Simulation summary

Ga$_{3}$Cu$_{4}$MgY$_{2}$ [P$\bar{4}$m2] by DFT-r2SCAN → average Bader charge of Y 1.72 e, average Bader charge of Mg 1.49 e, average Bader charge of Cu -0.87 e, average Bader charge of Ga -0.49 e
NbAlO$_{4}$ [Pbcn], T/K = 600 by DFT-r2SCAN → cubic anharmonic force as a percentage of the harmonic force at classical thermal displacements 18, Γ$_{4ph}$ as a percentage of Γ$_{total}$ for heat-carrying phonons 16, coherence contribution to lattice thermal conductivity in percent 36
ThS$_{2}$(001) [Pnma]/HfS$_{2}$(0001) [P$\bar{3}$m1] heterojunction by r2SCAN+rVV10 with HSE06 band edges → VBM of ThS$_{2}$ relative to HfS$_{2}$ 1.37 eV, CBM of ThS$_{2}$ relative to HfS$_{2}$ 1.17 eV
Mn$_{2}$B [I4/mcm], uniaxially strained by +3% along [100] by SCAN → density of states N(E) averaged over approximately E$_{F}$ ± 0.2 eV 0.758 states/eV per atom
Cu3Ti-type SnCu$_{3}$, ε$_{biax}$ = -0.8% in the (001) plane by SevenNet-l3i5 (machine-learned potential) → elastic strain energy 0.557 meV/atom, average in-plane stress (σ$_{xx}$ + σ$_{yy}$)/2 (tensile > 0) -0.773 GPa
AuPd$_{6}$Ba$_{2}$Sb [C2/m], 121Sb Mössbauer effect by DFT-r2SCAN → antimony isomer shift referenced to InSb 1.88 mm/s, quadrupole coupling eQV_zz at the Sb site 5.99 mm/s, Sb-site V$_{zz}$ -13.7 ×10²¹ V/m², EFG asymmetry parameter η at the Sb site 0.54
HgFr$_{2}$Se [Fm$\bar{3}$m] by r2SCAN+rVV10 → n-type DOS effective mass 1.1 mₑ, conduction-band effective DOS at 300 K 2.8e+19 cm⁻³, energy difference between the first and second conduction bands 1.31 eV, valence-band hole effective mass 2.4 mₑ, effective hole mass for density of states calculations 11 mₑ, valence-band effective DOS at 300 K 9.7e+20 cm⁻³
MoTeSe [R3m] by r2SCAN+rVV10 → averaged Mo self-IFC 299 N/m, averaged Te self-IFC 172 N/m, averaged Se self-IFC 174 N/m
Cd5HgSe4Te2 [Cm], Bi substituting for Te (next to 3 Cd and 1 Hg), 1 in 6 by DFT-r2SCAN → calculated gap between the highest occupied and lowest unoccupied levels 0.000 eV
hcp Cd [P63/mmc] by RPBE → incompressibility 31 GPa [measured: bulk modulus = 46 GPa (298 K)]
W2Cr3Mn [R-3m] by DFT-r2SCAN → average Bader volume of W 16.9 Å^3, average Bader volume of Cr 10.9 Å^3, average Bader volume of Mn 11.3 Å^3
Pd$_{2}$Cs$_{4}$Te$_{3}$Se [Pm] by MACE-MPA-0 (machine-learned potential) → Debye temperature Θ$_{D}$ from the average sound velocity 104.1 K
Mo$_{2}$BO$_{3}$F$_{3}$ [R32] by DFT-HSE06 → calculated E$_{g}$ (direct) 3.84 eV, calculated fundamental gap including spin–orbit effects 3.70 eV
PuCl3 [P63/m], +4.5% biaxial strain in the (0001) plane by BLYP+U → largest atomic spin magnetic moment 5.122 Bohr magnetons
Li6InN3 [P-1] by DFT-r2SCAN → incompressibility 80 GPa
Ga$_{4}$N$_{3}$P [P$\bar{4}$3m] by DFT-PBEsol → calculated E$_{g}$ 0.00 eV